Simulation summary

r2SCAN+U+rVV10 shifted to the HSE06 gap predicts that monoclinic PbMn2I6 (C2/m) has a direct-transition absorption onset at α = 1 × 10⁴ cm⁻¹ of 3.75 eV, a calculated onset energy in excess of the band gap Eg of 0.44 eV, a direct-transition absorption onset at α = 10 × 10⁴ cm⁻¹ of 3.88 eV, a direct absorption coefficient at 589 nm of 0.00 per μm and an ideal solar conversion efficiency of a 0.5 micron thick PV cell without phonon-assisted absorption of 0.5 %.

r2SCAN+U shifted to the HSE06 gap gives tetragonal Fr2V3O8 (P4bm) a direct-transition absorption onset at α = 1 × 10⁴ cm⁻¹ of 3.17 eV, a calculated onset energy in excess of the band gap Eg of 0.08 eV, a direct-transition absorption onset at α = 10 × 10⁴ cm⁻¹ of 3.23 eV, a direct absorption coefficient at 589 nm of 0.00 per μm and an ideal solar conversion efficiency of a 0.5 micron thick PV cell without phonon-assisted absorption of 3.1 %.

r2SCAN shifted to the HSE06 gap predicts that triclinic RbAlAs2O7 (P-1) has a direct-transition absorption onset at α = 1 × 10⁴ cm⁻¹ of 5.98 eV, a calculated onset energy in excess of the band gap Eg of 0.54 eV, a direct-transition absorption onset at α = 10 × 10⁴ cm⁻¹ of 6.64 eV, a direct absorption coefficient at 589 nm of 0.00 per μm and an ideal solar conversion efficiency of a 0.5 micron thick PV cell without phonon-assisted absorption of 0.0 %.

r2SCAN+rVV10 shifted to the HSE06 gap predicts that C4H16Cl4CuN6 (C2/c) has a direct-transition absorption onset at α = 1 × 10⁴ cm⁻¹ of 2.98 eV, a calculated onset energy in excess of the band gap Eg of 0.04 eV, a direct-transition absorption onset at α = 10 × 10⁴ cm⁻¹ of 2.98 eV, a direct absorption coefficient at 589 nm of 0.00 per μm and an ideal solar conversion efficiency of a 0.5 micron thick PV cell without phonon-assisted absorption of 3.5 %.

r2SCAN+rVV10 shifted to the HSE06 gap predicts that LaY2ScSe6 (R3) has a direct-transition absorption onset at α = 1 × 10⁴ cm⁻¹ of 2.96 eV, a calculated onset energy in excess of the band gap Eg of 0.25 eV, a direct-transition absorption onset at α = 10 × 10⁴ cm⁻¹ of 3.06 eV, a direct absorption coefficient at 589 nm of 0.00 per μm and an ideal solar conversion efficiency of a 0.5 micron thick PV cell without phonon-assisted absorption of 4.7 %.

r2SCAN+U+rVV10 shifted to the HSE06 gap gives BaCoBr4 (I41/amd) a direct-transition absorption onset at α = 1 × 10⁴ cm⁻¹ of 4.36 eV, a calculated onset energy in excess of the band gap Eg of 0.04 eV, a direct-transition absorption onset at α = 10 × 10⁴ cm⁻¹ of 4.44 eV, a direct absorption coefficient at 589 nm of 0.00 per μm and an ideal solar conversion efficiency of a 0.5 micron thick PV cell without phonon-assisted absorption of 0.0 %.

r2SCAN+U shifted to the HSE06 gap gives rhombohedral SrFe3(CO3)4 (R3) a direct-transition absorption onset at α = 1 × 10⁴ cm⁻¹ of 3.87 eV, a calculated onset energy in excess of the band gap Eg of 0.08 eV, a direct-transition absorption onset at α = 10 × 10⁴ cm⁻¹ of 6.24 eV, a direct absorption coefficient at 589 nm of 0.00 per μm and an ideal solar conversion efficiency of a 0.5 micron thick PV cell without phonon-assisted absorption of 0.1 %.

r2SCAN+U shifted to the HSE06 gap gives tetragonal Rb2NaFeOF5 (I4mm) a direct-transition absorption onset at α = 1 × 10⁴ cm⁻¹ of 3.80 eV, a calculated onset energy in excess of the band gap Eg of 0.22 eV, a direct-transition absorption onset at α = 10 × 10⁴ cm⁻¹ of 5.12 eV, a direct absorption coefficient at 589 nm of 0.00 per μm and an ideal solar conversion efficiency of a 0.5 micron thick PV cell without phonon-assisted absorption of 0.3 %.

r2SCAN+rVV10 shifted to the HSE06 gap predicts that triclinic C13H9BrO (P-1) has a direct-transition absorption onset at α = 1 × 10⁴ cm⁻¹ of 4.01 eV, a calculated onset energy in excess of the band gap Eg of 0.03 eV, a direct-transition absorption onset at α = 10 × 10⁴ cm⁻¹ of 4.09 eV, a direct absorption coefficient at 589 nm of 0.00 per μm and an ideal solar conversion efficiency of a 0.5 micron thick PV cell without phonon-assisted absorption of 0.0 %.

r2SCAN+rVV10 shifted to the HSE06 gap predicts that orthorhombic KYP2Se6 (P212121) has a direct-transition absorption onset at α = 1 × 10⁴ cm⁻¹ of 3.06 eV, a calculated onset energy in excess of the band gap Eg of 0.25 eV, a direct-transition absorption onset at α = 10 × 10⁴ cm⁻¹ of 3.22 eV, a direct absorption coefficient at 589 nm of 0.00 per μm and an ideal solar conversion efficiency of a 0.5 micron thick PV cell without phonon-assisted absorption of 3.9 %.

r2SCAN+rVV10 shifted to the HSE06 gap predicts that monoclinic C12H12Cl2N2Pt (C2/c) has a direct-transition absorption onset at α = 1 × 10⁴ cm⁻¹ of 3.32 eV, a calculated onset energy in excess of the band gap Eg of 0.05 eV, a direct-transition absorption onset at α = 10 × 10⁴ cm⁻¹ of 3.41 eV, a direct absorption coefficient at 589 nm of 0.00 per μm and an ideal solar conversion efficiency of a 0.5 micron thick PV cell without phonon-assisted absorption of 2.2 %.

r2SCAN+U shifted to the HSE06 gap gives triclinic Ba2V3HP6O22 (P-1) a direct-transition absorption onset at α = 1 × 10⁴ cm⁻¹ of 3.17 eV, a calculated onset energy in excess of the band gap Eg of 0.02 eV, a direct-transition absorption onset at α = 10 × 10⁴ cm⁻¹ of 5.41 eV, a direct absorption coefficient at 589 nm of 0.00 per μm and an ideal solar conversion efficiency of a 0.5 micron thick PV cell without phonon-assisted absorption of 2.3 %.

r2SCAN shifted to the HSE06 gap gives K4(H6TeO6)(P4O12)·2H2O (C2/c) a direct-transition absorption onset at α = 1 × 10⁴ cm⁻¹ of 6.38 eV, a calculated onset energy in excess of the band gap Eg of 0.44 eV, a direct-transition absorption onset at α = 10 × 10⁴ cm⁻¹ of 6.99 eV, a direct absorption coefficient at 589 nm of 0.00 per μm and an ideal solar conversion efficiency of a 0.5 micron thick PV cell without phonon-assisted absorption of 0.0 %.

r2SCAN+rVV10 shifted to the HSE06 gap predicts that monoclinic Er(OH)2Br (P21/m) (remark: 4f levels left out) has a direct-transition absorption onset at α = 1 × 10⁴ cm⁻¹ of 5.84 eV, a calculated onset energy in excess of the band gap Eg of 0.60 eV, a direct-transition absorption onset at α = 10 × 10⁴ cm⁻¹ of 6.21 eV, a direct absorption coefficient at 589 nm of 0.00 per μm and an ideal solar conversion efficiency of a 0.5 micron thick PV cell without phonon-assisted absorption of 0.0 %.

r2SCAN shifted to the HSE06 gap gives orthorhombic Ca5Al2Ge2N8 (Pbcn) a direct-transition absorption onset at α = 1 × 10⁴ cm⁻¹ of 3.83 eV, a calculated onset energy in excess of the band gap Eg of 0.27 eV, a direct-transition absorption onset at α = 10 × 10⁴ cm⁻¹ of 4.49 eV, a direct absorption coefficient at 589 nm of 0.00 per μm and an ideal solar conversion efficiency of a 0.5 micron thick PV cell without phonon-assisted absorption of 0.3 %.

r2SCAN shifted to the HSE06 gap predicts that leonardsenite (MgAlF5·2H2O) has a direct-transition absorption onset at α = 1 × 10⁴ cm⁻¹ of 8.44 eV, a calculated onset energy in excess of the band gap Eg of 0.21 eV, a direct-transition absorption onset at α = 10 × 10⁴ cm⁻¹ of 10.14 eV, a direct absorption coefficient at 589 nm of 0.00 per μm and an ideal solar conversion efficiency of a 0.5 micron thick PV cell without phonon-assisted absorption of 0.0 %.

r2SCAN+U shifted to the HSE06 gap predicts that FePO4 (Pbca) has a direct-transition absorption onset at α = 1 × 10⁴ cm⁻¹ of 4.31 eV, a calculated onset energy in excess of the band gap Eg of 0.04 eV, a direct-transition absorption onset at α = 10 × 10⁴ cm⁻¹ of 4.40 eV, a direct absorption coefficient at 589 nm of 0.00 per μm and an ideal solar conversion efficiency of a 0.5 micron thick PV cell without phonon-assisted absorption of 0.0 %.

r2SCAN+rVV10 shifted to the HSE06 gap predicts that triclinic C7H8BBrO3 (P-1) has a direct-transition absorption onset at α = 1 × 10⁴ cm⁻¹ of 4.32 eV, a calculated onset energy in excess of the band gap Eg of 0.08 eV, a direct-transition absorption onset at α = 10 × 10⁴ cm⁻¹ of 4.41 eV, a direct absorption coefficient at 589 nm of 0.00 per μm and an ideal solar conversion efficiency of a 0.5 micron thick PV cell without phonon-assisted absorption of 0.0 %.

r2SCAN+U shifted to the HSE06 gap predicts that Na2Fe(PO4)F (Pbcn) has a direct-transition absorption onset at α = 1 × 10⁴ cm⁻¹ of 3.84 eV, a calculated onset energy in excess of the band gap Eg of 0.16 eV, a direct-transition absorption onset at α = 10 × 10⁴ cm⁻¹ of 7.24 eV, a direct absorption coefficient at 589 nm of 0.00 per μm and an ideal solar conversion efficiency of a 0.5 micron thick PV cell without phonon-assisted absorption of 0.2 %.

r2SCAN+rVV10 shifted to the HSE06 gap gives trigonal CsScGe2Br8 (P-3) a direct-transition absorption onset at α = 1 × 10⁴ cm⁻¹ of 3.59 eV, a calculated onset energy in excess of the band gap Eg of 0.14 eV, a direct-transition absorption onset at α = 10 × 10⁴ cm⁻¹ of 3.66 eV, a direct absorption coefficient at 589 nm of 0.00 per μm and an ideal solar conversion efficiency of a 0.5 micron thick PV cell without phonon-assisted absorption of 0.9 %.

r2SCAN+U+rVV10 shifted to the HSE06 gap gives RbFeBr3 (P-1) a direct-transition absorption onset at α = 1 × 10⁴ cm⁻¹ of 3.91 eV, a calculated onset energy in excess of the band gap Eg of 0.01 eV, a direct-transition absorption onset at α = 10 × 10⁴ cm⁻¹ of 4.80 eV, a direct absorption coefficient at 589 nm of 0.00 per μm and an ideal solar conversion efficiency of a 0.5 micron thick PV cell without phonon-assisted absorption of 0.1 %.

r2SCAN shifted to the HSE06 gap gives triclinic Cs2Sb3O(PO4)3 (P-1) a direct-transition absorption onset at α = 1 × 10⁴ cm⁻¹ of 5.19 eV, a calculated onset energy in excess of the band gap Eg of 0.06 eV, a direct-transition absorption onset at α = 10 × 10⁴ cm⁻¹ of 5.39 eV, a direct absorption coefficient at 589 nm of 0.00 per μm and an ideal solar conversion efficiency of a 0.5 micron thick PV cell without phonon-assisted absorption of 0.0 %.

r2SCAN shifted to the HSE06 gap gives KNaGeO3 (Pna21) a direct-transition absorption onset at α = 1 × 10⁴ cm⁻¹ of 5.35 eV, a calculated onset energy in excess of the band gap Eg of 0.34 eV, a direct-transition absorption onset at α = 10 × 10⁴ cm⁻¹ of 6.13 eV, a direct absorption coefficient at 589 nm of 0.00 per μm and an ideal solar conversion efficiency of a 0.5 micron thick PV cell without phonon-assisted absorption of 0.0 %.

r2SCAN shifted to the HSE06 gap+SOC gives PbPtF6 (R-3m) a direct-transition absorption onset at α = 1 × 10⁴ cm⁻¹ of 4.31 eV, a calculated onset energy in excess of the band gap Eg of 0.76 eV, a direct-transition absorption onset at α = 10 × 10⁴ cm⁻¹ of 6.11 eV, a direct absorption coefficient at 589 nm of 0.00 per μm and an ideal solar conversion efficiency of a 0.5 micron thick PV cell without phonon-assisted absorption of 0.0 %.